Simulation summary

We ran G0W0 with the Bethe-Salpeter equation (from r²SCAN) on rhombohedral ordered Ba₀.₆Sr₀.₄Cl₂ (R3̄m) and found that its lowest direct exciton energy (G0W0+BSE) is 7.55 eV and its computed exciton binding energy included in the optical gap is 0.83 eV.